Computed values

| Formula | Symmetry | Theory | Result |
|---|---|---|---|
| tetragonal EuCrO2 | P4/mmm, tetragonal | r2SCAN | conventional cell volume 52.04 Å³; number of atoms in the cell 4 |
| baddeleyite-type NbON | P2_1/c, monoclinic | r2SCAN | volume of the unit cell 128.6 Å³; number of formula units Z 4 |
| Cu2In | I4/mmm | r2SCAN | cell volume 88.69 Å³; number of atoms in the cell 6 |
| monoclinic ordered Ge0.5Si0.5O2 | P2_1/c, monoclinic | PET-MAD-S 1.6+D3(BJ) (machine-learned potential) | unit cell volume 101.6 Å³; number of atoms in the cell 12 |
| RuPSe | P21/c | r2SCAN | conventional cell volume (12 atoms) 196.8 Å³; volume per atom 16.40 Å³ |
| tetragonal ZrMo4 | I4/m, tetragonal | PBEsol | unit cell volume 162.7 Å³; number of atoms in the cell 10 |
| CsAgMgTe2 | I-4m2 | PBEsol | volume of the conventional unit cell (Z = 2) 321.6 Å³ |
| tetragonal Ti4MoAl5 | P4/mmm, tetragonal | r2SCAN | cell volume V 158.3 Å³; number of formula units Z 1 |
| Sr2Ca2Mn3F14 | P-62m | PBE+U | volume of the conventional unit cell 289.8 Å³; number of formula units Z 1; volume per atom 13.80 Å³ |
| tetragonal SnO2 | P4_2/nmc, tetragonal | rigid-ion Morse (force field) | volume of the unit cell (Z = 2) 70.58 Å³; volume per atom 11.76 Å³ |
| NaCl-type HgS | - | AM05 | volume of the conventional unit cell 163.3 Å³; number of formula units Z 4; volume per atom 20.42 Å³ |
| tetragonal MnZn2Ga | P4/mmm, tetragonal | r2SCAN | cell volume (Z = 1) 55.92 Å³; volume per atom 13.98 Å³ |
| HfTaTi2Ge4Si4 | C222 | PBE | volume of the unit cell 380.7 Å³; number of atoms in the cell 24 |
| cubic Ti3InB | Pm-3m, cubic | PBEsol | unit cell volume 78.68 Å³; number of atoms in the cell 5; volume per atom 15.74 Å³ |
| trigonal SnSi3C2Ge2 | P3m1, trigonal | r2SCAN | unit cell volume 135.7 Å³; number of formula units Z 1 |
| tetragonal Ti4Mo5 | I4/mmm, tetragonal | PET-MAD-S 1.6 (machine-learned potential) | unit-cell volume (18 atoms) 290.2 Å³ |
| orthorhombic Lu4Se3O4 | Amm2, orthorhombic | PBEsol | volume of the conventional unit cell (Z = 2) 366.5 Å³ |
| tetragonal Pd3Pt2Ag | P4/mmm, tetragonal | r2SCAN | unit cell volume (6 atoms) 92.28 Å³ |
| trigonal WPt3 | P-3m1, trigonal | r2SCAN | unit cell volume 123.4 Å³; number of atoms in the cell 8; volume per atom 15.43 Å³ |
| trigonal SbS | P-3m1, trigonal | r²SCAN+D3(BJ) | conventional cell volume (Z = 6) 307.3 Å³ |
| orthorhombic Ga2Al2PSb3 | Fmm2, orthorhombic | PET-OMat-S (machine-learned potential) | unit cell volume 880.0 Å³; number of formula units Z 4 |
| cubic LiGeCl3 | P2_13, cubic | r²SCAN+rVV10 | unit cell volume 464.4 Å³; number of atoms in the cell 20 |
| cubic SiF4 | I-43m, cubic | r2SCAN | unit cell volume (Z = 2) 154.6 Å³; volume per atom 15.46 Å³ |
| orthorhombic Ti2MoNbRu4 | Pmmm, orthorhombic | AM05 | unit cell volume (8 atoms) 115.6 Å³ |